Simulation summary

When CuSi in No. 71 is calculated with HSE06 hybrid DFT, the unit-cell volume is 113.0 Å³ and the number of atoms in the cell is 8.